DFT results

At the r²SCAN+rVV10 level, KAgO [I4/mmm] shows a formation energy of -0.9 eV per atom.
According to r2SCAN, Y$_8$GaGe$_5$ [I$\bar{4}$] has a formation energy of -0.9 eV per atom.
According to SCAN, K$_2$Ca$_2$SbBi [P4mm] has a formation energy of -0.9 eV per atom.
At the r²SCAN+rVV10 level, Sr3SnN [P-1] shows a formation energy of -0.7 eV per atom.